DFT results

## Al₀.₇₉Nb₀.₂₁O₁.₇₁ glass
r2SCAN+rVV10 results
remark: a learned potential made the glass
average Born effective charge of Al: 2.97 e
average Born effective charge of Nb: 5.25 e
average Born effective charge of O: -2.01 e

## orthorhombic PbH₃Br [Cmc2₁]
HSE06+D3 results
atomic volume: 20.3 Å³/atom

## orthorhombic SrIrIn₆ [Pmma], iridium-193 Mössbauer spectra
r2SCAN results
Ir Mössbauer isomer shift with respect to iridium metal: -0.57 mm/s

## CoRuPd2Si2 [P-4m2]
PBEsol+DMFT results
largest long-lived d-shell local moment in the paramagnetic state: 0.774 Bohr magnetons
maximum short-time (τ = 0) d-shell moment: 1.552 Bohr magnetons
m*/m_band: 1.702